Computed values

According to r2SCAN, BaZrGe2O7 (space group C2) has an EFG Vzz (Ba) of -18.0 ×10²¹ V/m², an electric field gradient asymmetry η at the barium nucleus of 0.94, a magnitude of the Ba quadrupole coupling constant of 103 MHz, a Ba NQR frequency ν_NQR (highest line) of 58.4 MHz, an EFG Vzz (Zr) of -7.38 ×10²¹ V/m² and an electric field gradient asymmetry η at the zirconium nucleus of 0.12.
According to r2SCAN+rVV10, Hf2Se3S (space group Pmn21, No. 31) has a phonon contribution to the Helmholtz free energy (T = 50 K) of 29 meV atom⁻¹, a phonon contribution to the Helmholtz free energy (T = 100 K) of 24 meV atom⁻¹, a phonon contribution to the Helmholtz free energy (T = 200 K) of 3 meV atom⁻¹, a phonon contribution to the Helmholtz free energy (T = 298 K) of -29 meV atom⁻¹, a phonon contribution to the Helmholtz free energy (T = 600 K) of -170 meV atom⁻¹ and a phonon contribution to the Helmholtz free energy (T = 1000 K) of -417 meV atom⁻¹.
According to PBEsol, W2MoAl7Co (space group Cm, No. 8) has an electronic DOS in a window of about ±0.4 eV centered on the Fermi energy of 0.565 states/eV per atom, a Hill-averaged shear modulus GH of 80.41 GPa, a Young's modulus (Voigt–Reuss–Hill average) of 207.3 GPa, a Poisson's ratio (Voigt–Reuss–Hill average) of 0.289, a longitudinal wave velocity of the polycrystalline aggregate of 6.024 km/s and a transverse acoustic velocity vT in polycrystalline form of 3.281 km/s.
At the HSE06 level, Y8S7 (space group Fm-3m) shows a theoretical bandgap of 0.00 eV.
According to r2SCAN, ScHf3Ni2 (space group Pmc21) has a (ρλ)_max (worst transport axis) of 57.5 ×10⁻¹⁶ Ω m².
According to r2SCAN+rVV10, CaZrBi (space group I4/mmm, No. 139) has an EFG Vzz (Ca) of -1.29 ×10²¹ V/m², an electric field gradient asymmetry η at the calcium nucleus of 0.00, a magnitude of the Ca quadrupole coupling constant of 1.28 MHz, a Ca NQR frequency ν_NQR (highest line) of 0.274 MHz, an EFG Vzz (Zr) of -4.91 ×10²¹ V/m² and an electric field gradient asymmetry η at the zirconium nucleus of 0.82.
At the r2SCAN level, Ir incorporated on the Rh sublattice (site 2 of 3) in Ca2RuRh3Si4 (space group P-4m2, No. 115) (1-in-12 replacement) shows an electronic DOS in a window of about ±0.4 eV centered on the Fermi energy of 0.357 states/eV per atom.
At the r2SCAN level, Ba4ZnGa3 (space group Pmm2, No. 25) shows a Ba 5d projected DOS at the Fermi level (states/eV per Ba atom) of 0.86, a Zn 3d projected DOS at the Fermi level (states/eV per Zn atom) of 0.011, a Ga 4s projected DOS at the Fermi level (states/eV per Ga atom) of 0.022 and a Ga 4p projected DOS at the Fermi level (states/eV per Ga atom) of 0.67.
At the r2SCAN+rVV10 with HSE06 band edges level, SiO2(10-10) [P3221] deposited on SrTa2O6(100) [Pnma] shows a VBM of SiO2 relative to SrTa2O6 of -0.713 eV and a CBM of SiO2 relative to SrTa2O6 of 2.35 eV.
At the r2SCAN+rVV10 level, MgHg3S4 (space group P-43m, No. 215) shows a volume per atom of 24.8 Å3/atom.
According to r2SCAN+rVV10 with HSE06 band edges, CuInTe2(110) [I-42d] deposited on CdSnAs2(110) [I-42d] (remark: not checked against measurements) has a VBM of CuInTe2 relative to CdSnAs2 of 0.06 eV and a CBM of CuInTe2 relative to CdSnAs2 of 0.70 eV.
At the r2SCAN level, PdCu8 (space group I4/mmm, No. 139) shows an average atomic basin volume of palladium from Bader analysis of 15.5 Å3 and an average atomic basin volume of copper from Bader analysis of 11.4 Å3.
According to r2SCAN, a neutral missing O atom in BaRu2O6 (space group P-31m, No. 162) has a vacancy-induced Δμ_tot of 0.00 μB.
According to strained cells' stresses (r2SCAN), β-gallium(III) selenide has an input longitudinal modulus for the AMSET calculation of 65 GPa.
At the r2SCAN+rVV10 level, CeMgI6 (space group P-31m) shows an effective hole mass parallel to the ab plane of 1.2 m₀ and a hole effective mass along [001] of 1.6 m₀.
At the HSE06 with spin–orbit coupling level, the Zn0.9375Mg0.0625Se–In0.4375Al0.375Ga0.1875P heterointerface, pseudomorphic on In0.75Ga0.25P(110) shows a VBM of Zn0.9375Mg0.0625Se relative to In0.4375Al0.375Ga0.1875P of -0.413 eV, a theoretical energy gap of Zn0.9375Mg0.0625Se of 2.16 eV and a theoretical energy gap of In0.4375Al0.375Ga0.1875P of 2.03 eV.